Calculated properties

BaAl(BO3)F2 (space group P-62c), Be on B's site, in the growth that favours it most | r²SCAN with HSE06 band edges (remark: further charges may be stable) | defect formation energy of the 0 charge state for E$_F$ at the valence band edge 3.06 eV | defect formation energy of the -1 charge state for E$_F$ at the valence band edge 4.68 eV
Rb2Ag4S3 (space group C2/m), P on S's site, site 4i at 0.03 0 0.77, in the growth that favours it most | r²SCAN with HSE06 band edges | defect formation energy of the 0 charge state for E$_F$ at the valence band edge 2.82 eV | defect formation energy of the -1 charge state for E$_F$ at the valence band edge 2.97 eV
Zn$_4$KP$_3$ (space group #166), K self-interstitial, in the growth that favours it most | r²SCAN with HSE06 band edges (remark: further charges may be stable) | defect formation energy of the +1 charge state for E$_F$ at the valence band edge 2.55 eV | defect formation energy of the 0 charge state for E$_F$ at the valence band edge 3.60 eV
Mg$_2$NF (space group #141), N-site S, in the growth that favours it most | r²SCAN with HSE06 band edges (remark: further charges may be stable) | defect formation energy of the 0 charge state for E$_F$ at the valence band edge 2.98 eV
rhombohedral germanium telluride, Pd in an interstitial position, in the growth that favours it most | r²SCAN+rVV10 with HSE06 band edges (remark: further charges may be stable) | defect formation energy of the 0 charge state for E$_F$ at the valence band edge 1.42 eV
LaV$_2$O$_9$I (space group #57), La self-interstitial, in equilibrium with the phases into which the crystal would decompose | r²SCAN with HSE06 band edges (remark: further charges may be stable) | defect formation energy of the +3 charge state for E$_F$ at the valence band edge -1.42 eV | defect formation energy of the +2 charge state for E$_F$ at the valence band edge 1.03 eV
beta-Cs$_2$I$_4$O$_{11}$, O-site C, site 4e at 0.06 0.75 0.72, in equilibrium with the phases into which the crystal would decompose | r²SCAN with HSE06 band edges | defect formation energy of the 0 charge state for E$_F$ at the valence band edge 4.64 eV | defect formation energy of the -1 charge state for E$_F$ at the valence band edge 6.99 eV | defect formation energy of the -2 charge state for E$_F$ at the valence band edge 10.06 eV
K4ZnAs2 (space group R-3m), K on Zn's site, in the growth that favours it most | r²SCAN+rVV10 with HSE06 band edges | defect formation energy of the +3 charge state for E$_F$ at the valence band edge -0.19 eV | defect formation energy of the +2 charge state for E$_F$ at the valence band edge -0.57 eV | defect formation energy of the +1 charge state for E$_F$ at the valence band edge -0.12 eV | defect formation energy of the 0 charge state for E$_F$ at the valence band edge 0.97 eV | defect formation energy of the -1 charge state for E$_F$ at the valence band edge 2.42 eV
Cd$_2$Mg$_2$TeSe$_3$ (space group #5), Te-site N, in the growth that favours it most | r²SCAN+rVV10 with HSE06 band edges (remark: further charges may be stable) | defect formation energy of the +1 charge state for E$_F$ at the valence band edge 3.41 eV | defect formation energy of the 0 charge state for E$_F$ at the valence band edge 3.13 eV | defect formation energy of the -1 charge state for E$_F$ at the valence band edge 3.50 eV
beta-beryllium oxide, Be-site Mg, in the growth that favours it most | r²SCAN with HSE06 band edges | defect formation energy of the 0 charge state for E$_F$ at the valence band edge 1.38 eV | defect formation energy of the -1 charge state for E$_F$ at the valence band edge 10.31 eV | defect formation energy of the -2 charge state for E$_F$ at the valence band edge 18.80 eV
BaAs$_2$ (space group #7), As-site Se, site 2a at 0.72 0.15 0.25, in the growth that favours it most | r²SCAN+rVV10 with HSE06 band edges (remark: further charges may be stable) | defect formation energy of the +1 charge state for E$_F$ at the valence band edge 1.39 eV
CuAu-ordered Ga$_2$AsP, As-on-P antisite, in the growth that favours it most | r²SCAN with HSE06 band edges | defect formation energy of the 0 charge state for E$_F$ at the valence band edge 0.02 eV